First-principles data

MnTi2F9 in C2/m | r2SCAN+U | formation energy from the elements: -3.47 eV atom⁻¹
orthorhombic GaFe<sub>2</sub>B<sub>2</sub>H in Cmmm | r2SCAN | formation energy from the elements: 0.04 eV atom⁻¹
Sc2AlSi2 in Immm | PBEsol | formation energy from the elements: -0.76 eV atom⁻¹
rhombohedral Cu<sub>21</sub>Pt<sub>8</sub>Mg<sub>14</sub>Ba<sub>2</sub> in R-3m | r2SCAN | formation energy from the elements: -0.34 eV atom⁻¹
cubic Cr<sub>2</sub>LiO<sub>4</sub> in Fd-3m | r2SCAN+U | formation energy from the elements: -2.25 eV atom⁻¹
tetragonal MoNb<sub>5</sub>Sb<sub>2</sub> in I4/mcm | r2SCAN | formation energy from the elements: -0.11 eV atom⁻¹
SrSb<sub>0.5</sub>Bi<sub>1.5</sub>O<sub>6</sub> in P-31m, disordered solid solution | r2SCAN | formation energy from the elements: -1.64 eV atom⁻¹
orthorhombic Al<sub>2</sub>CoFe<sub>2</sub>B<sub>2</sub> in Cmmm | r2SCAN | formation energy from the elements: -0.38 eV atom⁻¹
cubic Hf<sub>4</sub>CO<sub>3</sub> in Pm-3m | MS0 | formation energy from the elements: -1.90 eV atom⁻¹
tetragonal Ru<sub>3</sub>Ta<sub>2</sub>Ge in P4/mmm | r2SCAN | formation energy from the elements: -0.33 eV atom⁻¹
rhombohedral Zr<sub>2</sub>CO in R-3m | r2SCAN | formation energy from the elements: -1.97 eV atom⁻¹
tetragonal NbSc<sub>4</sub>P<sub>5</sub> in I4/mmm | r2SCAN | formation energy from the elements: -1.49 eV atom⁻¹
SnTiGe2O8 in No. 44 | r2SCAN | formation energy from the elements: -2.16 eV atom⁻¹
monoclinic Sc<sub>2</sub>Ho<sub>2</sub>BCl<sub>5</sub> in C2/m | r2SCAN | formation energy from the elements: -1.93 eV atom⁻¹
hexagonal TiMgTe<sub>2</sub> in P6<sub>3</sub>/mmc | PBEsol | formation energy from the elements: -0.66 eV atom⁻¹
monoclinic GaTe in C2/m | vdW-DF2 | formation energy from the elements: -0.38 eV atom⁻¹ [measured: formation enthalpy = -78 kJ/mol (298 K, calorimetry)]